First-principles data

| Crystal | Symmetry | Case | Functional | Remark | Result |
|---|---|---|---|---|---|
| In₂Ge₂O₇ (indium digermanate) | Fd-3m | CB electrons | r²SCAN with spin–orbit coupling | - | Seebeck coefficient at 900 K (doping 1e+18 per cm³) -447 μV/K; Seebeck coefficient at 900 K (doping 1e+19 per cm³) -254 μV/K; Seebeck coefficient at 900 K (doping 1e+20 per cm³) -96 μV/K |
| HgCdSe2 | Cm | electrons | HSE06 with spin–orbit coupling | - | Seebeck coefficient at 900 K (doping 1e+18 per cm³) -257 μV/K; Seebeck coefficient at 900 K (doping 1e+19 per cm³) -133 μV/K |
| Ca6 S8 Zr1 | Fm-3m | CB electrons | r²SCAN with spin–orbit coupling | - | Seebeck coefficient at 900 K (doping 1e+18 per cm³) -716 μV/K; Seebeck coefficient at 900 K (doping 1e+19 per cm³) -518 μV/K; Seebeck coefficient at 900 K (doping 1e+20 per cm³) -322 μV/K; Seebeck coefficient at 900 K (doping 1e+21 per cm³) -138 μV/K |
| Ag2 Ba1 S2 Se2 Si1 | C2 | CB electrons | r²SCAN with spin–orbit coupling | - | Seebeck coefficient at 900 K (doping 1e+18 per cm³) -495 μV/K; Seebeck coefficient at 900 K (doping 1e+19 per cm³) -304 μV/K; Seebeck coefficient at 900 K (doping 1e+20 per cm³) -150 μV/K |
| ZrO₂ (zirconium(IV) oxide) | P4₂/nmc | CB electrons | r²SCAN with spin–orbit coupling | - | Seebeck coefficient at 900 K (doping 1e+18 per cm³) -672 μV/K; Seebeck coefficient at 900 K (doping 1e+19 per cm³) -475 μV/K; Seebeck coefficient at 900 K (doping 1e+20 per cm³) -286 μV/K; Seebeck coefficient at 900 K (doping 1e+21 per cm³) -157 μV/K |
| monoclinic BaBiO3 | C2/m | electrons | r²SCAN with spin–orbit coupling | The undoped crystal's own electrons and holes change the coefficient by 10 μV/K or more up to 10¹⁸ per cm³ at 300 K, up to 10¹⁹ at 600 K and up to 10²⁰ at 900 K, and the second set's often at heavier doping and lower temperature too. Those values hang on the gap, and on giving electrons and holes the same relaxation time. r2SCAN usually makes a gap too narrow. HSE06 gives these bands a gap of 0.59 eV | Seebeck coefficient at 900 K (doping 1e+18 per cm³) -61 μV/K; Seebeck coefficient at 900 K (doping 1e+19 per cm³) -89 μV/K; Seebeck coefficient at 900 K (doping 1e+20 per cm³) -166 μV/K; Seebeck coefficient at 900 K (doping 1e+21 per cm³) -70 μV/K |
| double perovskite Ca₂TiSiO₆ | - | holes | HSE06 with spin–orbit coupling | - | Seebeck coefficient at 900 K (doping 1e+18 per cm³) 830 μV/K; Seebeck coefficient at 900 K (doping 1e+19 per cm³) 632 μV/K; Seebeck coefficient at 900 K (doping 1e+20 per cm³) 434 μV/K; Seebeck coefficient at 900 K (doping 1e+21 per cm³) 239 μV/K |
| Cu1 In1 S1 Se2 Zr1 | Cmcm | CB electrons | HSE06 with spin–orbit coupling | - | Seebeck coefficient at 900 K (doping 1e+18 per cm³) -274 μV/K; Seebeck coefficient at 900 K (doping 1e+19 per cm³) -486 μV/K; Seebeck coefficient at 900 K (doping 1e+20 per cm³) -300 μV/K; Seebeck coefficient at 900 K (doping 1e+21 per cm³) -107 μV/K |
| normal spinel lithium zinc chloride | - | holes | r²SCAN with spin–orbit coupling | - | Seebeck coefficient at 900 K (doping 1e+18 per cm³) 841 μV/K; Seebeck coefficient at 900 K (doping 1e+19 per cm³) 643 μV/K; Seebeck coefficient at 900 K (doping 1e+20 per cm³) 445 μV/K; Seebeck coefficient at 900 K (doping 1e+21 per cm³) 249 μV/K |
| La2 O7 Pt2 | Fd-3m | CB electrons | r²SCAN with spin–orbit coupling | The undoped crystal's own electrons and holes change the coefficient by 10 μV/K or more up to 10¹⁸ per cm³ at 900 K, and the second set's often at heavier doping and lower temperature too. Those values hang on the gap, and on giving electrons and holes the same relaxation time. r2SCAN usually makes a gap too narrow. HSE06 gives these bands a gap of 2.43 eV | Seebeck coefficient at 900 K (doping 1e+18 per cm³) -644 μV/K; Seebeck coefficient at 900 K (doping 1e+19 per cm³) -504 μV/K; Seebeck coefficient at 900 K (doping 1e+20 per cm³) -309 μV/K; Seebeck coefficient at 900 K (doping 1e+21 per cm³) -130 μV/K |
| BeP₂ (beryllium diphosphide) | C2/c | CB electrons | HSE06 with spin–orbit coupling | - | Seebeck coefficient at 900 K (doping 1e+18 per cm³) -685 μV/K; Seebeck coefficient at 900 K (doping 1e+19 per cm³) -487 μV/K; Seebeck coefficient at 900 K (doping 1e+20 per cm³) -293 μV/K; Seebeck coefficient at 900 K (doping 1e+21 per cm³) -124 μV/K |
| Al2BiSb | I-42d | electrons | HSE06 with spin–orbit coupling | - | Seebeck coefficient at 900 K (doping 1e+18 per cm³) -580 μV/K; Seebeck coefficient at 900 K (doping 1e+19 per cm³) -403 μV/K; Seebeck coefficient at 900 K (doping 1e+20 per cm³) -245 μV/K; Seebeck coefficient at 900 K (doping 1e+21 per cm³) -109 μV/K |
| Hg1 K2 O2 | I4/mmm | holes | r²SCAN with spin–orbit coupling | - | Seebeck coefficient at 900 K (doping 1e+18 per cm³) 829 μV/K; Seebeck coefficient at 900 K (doping 1e+19 per cm³) 631 μV/K; Seebeck coefficient at 900 K (doping 1e+20 per cm³) 433 μV/K; Seebeck coefficient at 900 K (doping 1e+21 per cm³) 241 μV/K |
| Bi1 Cu1 Yb1 | P6₃mc | CB electrons | r²SCAN with spin–orbit coupling | The undoped crystal's own electrons and holes change the coefficient by 10 μV/K or more up to 10²¹ per cm³ at 300 K, up to 10²¹ at 600 K and up to 10²¹ at 900 K, and the second set's often at heavier doping and lower temperature too. Those values hang on the overlap, and on giving electrons and holes the same relaxation time. r2SCAN can close a real gap. HSE06 gives these bands no gap | Seebeck coefficient at 900 K (doping 1e+18 per cm³) -73 μV/K; Seebeck coefficient at 900 K (doping 1e+19 per cm³) -73 μV/K; Seebeck coefficient at 900 K (doping 1e+20 per cm³) -72 μV/K; Seebeck coefficient at 900 K (doping 1e+21 per cm³) -65 μV/K |
| Sb3 Sc1 Te6 | R-3m | holes | HSE06 with spin–orbit coupling | - | Seebeck coefficient at 900 K (doping 1e+18 per cm³) 180 μV/K; Seebeck coefficient at 900 K (doping 1e+19 per cm³) 487 μV/K; Seebeck coefficient at 900 K (doping 1e+20 per cm³) 310 μV/K; Seebeck coefficient at 900 K (doping 1e+21 per cm³) 124 μV/K |
| Cl4 S1 Sm2 | C2/c | holes | r²SCAN with spin–orbit coupling | - | Seebeck coefficient at 900 K (doping 1e+18 per cm³) 800 μV/K; Seebeck coefficient at 900 K (doping 1e+19 per cm³) 602 μV/K; Seebeck coefficient at 900 K (doping 1e+20 per cm³) 404 μV/K; Seebeck coefficient at 900 K (doping 1e+21 per cm³) 206 μV/K |